Crystal; Space group; Functional; Result
Fe2Mn4Na5Sb6; P1, no. 1; r²SCAN; "cell volume V 429.9 Å³; number of atoms in the cell 17"
Cu2S; P-3m1, no. 164; r2SCAN+rVV10; "unit-cell volume 85.92 Å³; number of formula units Z 2"
Si3CO4; Cmcm, no. 63; r²SCAN; unit cell volume (Z = 8) 768.6 Å³
Tb3MgCd2; Cmmm; r²SCAN; "volume of the unit cell (Z = 2) 317.8 Å³; volume per atom 26.48 Å³"